Computed values

| compound | space group | system | theory | result |
|---|---|---|---|---|
| ordered Cd0.875Zn0.125Se0.125Te0.875 | R3m, #160 | - | r2SCAN | a-axis length 4.559 Å; lattice parameter c 89.56 Å; mass per unit volume 5.638 g/cc; mean NN distance 2.768 Å |
| ordered Zr0.25Ti0.75Si | Cm, #8 | +2% [100] uniaxial strain | r2SCAN | a-axis length 7.326 Å; unit-cell parameter b 7.224 Å; lattice parameter c 5.090 Å; mass per unit volume 4.588 g/cc; mean NN distance 2.493 Å; smallest first-neighbour distance of zirconium 2.619 Å |